Calculated properties

When tetragonal tantalum cobalt silicide (Ta₄CoSi) (space group No. 97) is calculated with r²SCAN, the conventional cell volume is 188.4 Å³ and the number of atoms in the cell is 12.
We ran PBEsol on Sc4NiZnAlGa (space group R3m) and found that its volume of the conventional unit cell (hexagonal axes) is 423.9 Å³, its number of formula units Z is 3 and its volume per atom is 17.66 Å³.
When orthorhombic intermetallic V₃Mn₂Ga₆ (space group No. 59) is calculated with PBE, the unit cell volume (22 atoms) is 317.9 Å³ and the volume per atom is 14.45 Å³.
We ran r2SCAN+SOC on orthorhombic intermetallic HfGaAl (space group No. 51) and found that its unit cell volume (Z = 2) is 103.0 Å³.
When GaAsO4 (space group I-4) is calculated with r²SCAN, the volume of the conventional unit cell (Z = 2) is 194.3 Å³.
We ran PET-OMat-S (machine-learned potential) on Cr2MoNb2N5 (space group P1) and found that its volume of the unit cell (Z = 2) is 198.5 Å³ and its volume per atom is 9.924 Å³.
We ran PBE on cubic barium metatitanate (space group No. 221) and found that its cell volume V (Z = 1) is 64.93 Å³ and its volume per atom is 12.99 Å³.
We ran MACE-MPA-0 (machine-learned potential) on rhombohedral cadmium mercury sulfide (Cd₂Hg₃S₅) (space group No. 160) and found that its unit cell volume (hexagonal axes) is 804.2 Å³, its number of atoms in the cell is 30 and its volume per atom is 26.81 Å³.
We ran r2SCAN+rVV10 on orthorhombic rubidium sodium magnesium bromide (Rb₂NaMgBr₅) (space group No. 36) and found that its volume of the unit cell is 1156 Å³, its number of atoms in the cell is 36 and its volume per atom is 32.10 Å³.
We ran r²SCAN on tetragonal platinum silicide (Pt₄Si) (space group No. 129) and found that its unit cell volume (10 atoms) is 153.8 Å³.
When NiPtS2 (space group Pm) is calculated with r2SCAN+rVV10, the volume of the unit cell (Z = 20) is 1302 Å³.
When monoclinic AlBF₈Mg (space group No. 8) is calculated with rVV10, the cell volume V (22 atoms) is 284.2 Å³.
We ran PET-MAD-S 1.6 (machine-learned potential) on triclinic AgAlBr₃Cl (space group No. 1) and found that its volume of the unit cell is 194.2 Å³ and its number of atoms in the cell is 6.
We ran r²SCAN on orthorhombic intermetallic LaPt₂Zn₅ (space group No. 71) and found that its volume of the conventional unit cell (Z = 2) is 288.3 Å³.
When orthorhombic intermetallic SrCd₆Zn₂Ag₂ (space group No. 38) is calculated with PBEsol, the cell volume V (22 atoms) is 462.9 Å³ and the volume per atom is 21.04 Å³.
We ran r²SCAN on monoclinic niobium tungsten titanium oxide (NbWTi₂O₈) (space group No. 8) and found that its unit-cell volume is 282.1 Å³ and its number of formula units Z is 2.